DFT results

When free holes in YSc₃(BO₃)₄ (#2) is calculated with HSE06 with spin–orbit coupling, the Seebeck coefficient at 600 K (doping 1e+18 per cm³) is 817 μV/K, the Seebeck coefficient at 600 K (doping 1e+19 per cm³) is 619 μV/K, the Seebeck coefficient at 600 K (doping 1e+20 per cm³) is 421 μV/K and the Seebeck coefficient at 600 K (doping 1e+21 per cm³) is 226 μV/K. When ordered Cd₀.₂Zn₀.₈Se₀.₄Te₀.₆ (#160) (uniaxial strain ε = -2% along [1-100]) is calculated with r2SCAN meta-GGA, the calculated band gap is 0.58 eV. We ran r2SCAN meta-GGA on Ba₃In₄Al₂ (#12) and found that its plasma frequency is 2.86 eV, its rms Fermi velocity is 4.44 ×10⁵ m/s, its resistivity times mean free path is 29.9 ×10⁻¹⁶ Ω m², its lowest plasma frequency is 1.62 eV, its highest plasma frequency is 3.40 eV and its resistivity times mean free path along best axis is 21.3 ×10⁻¹⁶ Ω m². When calcite (CaCO₃) (under 16 GPa pressure) is calculated with DFT (PBEsol), the lowest optical phonon at the zone centre (negative if imaginary) is -104.0 cm⁻¹. We ran r2SCAN+rVV10 on Ti₃Sn₂O₁₀ (#113) and found that its magnetic moment is 0.00 μB/atom. We ran r2SCAN+rVV10 on TlPdInCl₆ (#149) and found that its magnetic moment is 0.00 μB/atom. When Na2GeSiS4 (Pmn21) is calculated with r2SCAN meta-GGA, the volume is 23.8 Å³/atom. We ran r2SCAN meta-GGA on epsilon1-Cu₃Ge and found that its vibrational free energy (50 K) is 27 meV/atom, its vibrational free energy (100 K) is 23 meV/atom, its vibrational free energy (200 K) is 2 meV/atom, its vibrational free energy (298 K) is -30 meV/atom, its vibrational free energy (600 K) is -171 meV/atom and its vibrational free energy (1000 K) is -418 meV/atom. When LaBi₃O₆ (#63) is calculated with r2SCAN+rVV10, the volume is 16.6 Å³/atom. When Pd₈As₂S (#12) is calculated with r2SCAN meta-GGA, the electrons per atom (filled shells, Pd 4d) is 9.2, the band centre from the Fermi level (filled shells, Pd 4d) is -2.99 eV, the electrons per atom (filled shells, As 4s) is 1.6, the band centre from the Fermi level (filled shells, As 4s) is -12.37 eV, the electrons per atom (filled shells, As 4p) is 3.4 and the band centre from the Fermi level (filled shells, As 4p) is -5.19 eV. We ran r2SCAN meta-GGA on a dilute Cu dopant in TiWC (#129) and found that its heat of solution of Cu is 1.02 eV, its heat of solution of Cu at saturation is 1.02 eV, its change of volume by one atom of Cu is -4.4 Å³ and its excess of the heat at saturation over that from the element is 0.00 eV. When Ge₄₂S₅₈ glass is calculated with r2SCAN meta-GGA (remark: a learned potential made the glass), the static dielectric constant is 11.414. When Cu₃O (#162) is calculated with r2SCAN meta-GGA, the density of states within about 0.4 eV of the Fermi level is 0.239 states/eV per atom and the highest zone-centre vibration of the computed cell is 437.2 cm⁻¹. When rock-salt RbI (#225) is calculated with revPBE+D3, the elastic constant C33 is 27.1 GPa, the elastic constant C44 is 2.1 GPa and the elastic constant C66 is 2.1 GPa. Experiment gives it a C44 of 2.81 GPa (single crystal, 240 K). When NaCuHfSe₃ (#62) is calculated with r2SCAN meta-GGA, the density is 6.39 g/cm³, the energy above competing phases is 16 meV/atom and the cohesive energy is 4.39 eV/atom. We ran r2SCAN meta-GGA on LaPdO3 (R-3c) and found that its field gradient Vzz (La) is 12.8 ×10²¹ V/m², its field gradient's asymmetry (La) is 0.00, its quadrupole coupling size (La) is 64.0 MHz, its highest NQR line (La) is 13.7 MHz, its field gradient Vzz (O) is 13.4 ×10²¹ V/m² and its field gradient's asymmetry (O) is 0.04. When Znᵢ in 2H-WSe₂ (#194) is calculated with r2SCAN+rVV10 with HSE06 band edges (remark: further charges may be stable), the zero phonon line (hole capture at charge 0) is 0.79 eV, the relaxation energy (hole capture at charge 0) is 0.03 eV, the emission peak if radiative (hole capture at charge 0) is 0.76 eV and the emission width at 300 K (hole capture at charge 0) is 0.10 eV. We ran r2SCAN meta-GGA on Cu₂Te₂O₅Cl₂ (#81) and found that its rms displacement along one axis at 298 K (Cu) is 0.111 Å, its rms displacement along one axis at 298 K (Te) is 0.103 Å, its rms displacement along one axis at 298 K (Cl) is 0.159 Å and its rms displacement along one axis at 298 K (O) is 0.121 Å. We ran HSE06 hybrid DFT on EuAsO₂Cl (#11) and found that its calculated band gap is 2.40 eV. When rhombohedral InGaZnO₄(11-20) with a tetragonal Ta₃B₂(100) overlayer is calculated with r2SCAN+rVV10, the shortest distance across is 1.96 Å and the interface dipole is 0.127 eV. When Ta₂V₃Pt (#194) is calculated with r2SCAN meta-GGA, the mean interband ε2 from 800 to 2500 nm is 50. We ran r2SCAN+rVV10 on C₆H₁₄Cl₅MoN₂O₂ (#2) and found that its electron density of states mass is 19 m_e, its effective density of conduction states at 300 K is 2.1e+21 per cm³, its distance to the next conduction band of its spin is 0.11 eV, its hole density of states mass is 21 m_e, its effective density of valence states at 300 K is 2.4e+21 per cm³ and its distance to the next valence band of its spin is 1.20 eV. When BeSiSb₂ (#122) (evaluated at temperature T = 600 K) is calculated with r2SCAN+rVV10, the lattice thermal conductivity within one 100 nm grain (a) is 13 W/(m K), the lattice thermal conductivity within one 100 nm grain (b) is 13 W/(m K) and the lattice thermal conductivity within one 100 nm grain (c) is 12 W/(m K). We ran r2SCAN+rVV10 on Tl6MgCl8 (Fm-3m) and found that its nearest neighbours (Mg–Cl) is 2.55 Å and its nearest neighbours (Tl–Cl) is 3.14 Å. When C₁₂H₂₈Cd₃N₃₀O₂ (#5) is calculated with r2SCAN+rVV10, the electrons per atom (filled shells, N 2p) is 3.9, the band centre from the valence band top (filled shells, N 2p) is -5.21 eV, the electrons per atom (filled shells, H 1s) is 0.5 and the band centre from the valence band top (filled shells, H 1s) is -8.15 eV. When Ba₂Ca₆Ir (#225) is calculated with r2SCAN meta-GGA, the field gradient Vzz (Ba) is 0.00 ×10²¹ V/m², the field gradient Vzz (Ca) is -2.56 ×10²¹ V/m², the field gradient's asymmetry (Ca) is 0.00, the quadrupole coupling size (Ca) is 2.52 MHz, the highest NQR line (Ca) is 0.540 MHz and the field gradient Vzz (Ir) is 0.00 ×10²¹ V/m². We ran OFR2 on NbIr₂Cu (#123) and found that its volume is 14.2 Å³/atom. When Mn₅Cr₃O₁₆ (#8) is calculated with r2SCAN+U, the mean Bader charge (Mn) is 2.01 e, the mean Bader charge (Cr) is 2.05 e and the mean Bader charge (O) is -1.01 e. When Sr₂CuIn₃ (#8) is calculated with G₀W₀@r2SCAN, the lifetime of electrons at 2 eV by G0W0 is 6.2 fs, the inelastic mean free path of electrons at 2 eV by G0W0 is 2.9 nm, the inelastic mean free path of electrons at 5 eV by G0W0 is 0.8 nm, the lifetime of holes at 2 eV by G0W0 is 5.1 fs and the inelastic mean free path of holes at 2 eV by G0W0 is 2.0 nm. We ran r2SCAN+U on Ni3Mn2Sb(PO4)6 (P1) and found that its volume is 11.9 Å³/atom. When MgSc2HfO6 (R3) is calculated with GW (G₀W₀@HSE06), the calculated smallest direct gap is 7.466 eV. We ran r2SCAN meta-GGA on CrMn₂Pt (#123) and found that its calculated band gap with spin-orbit coupling is 0.00 eV.